Calculated properties

r2SCAN+rVV10 run on TlSbP2Se6 (P2_1) finished: bulk modulus = 21 GPa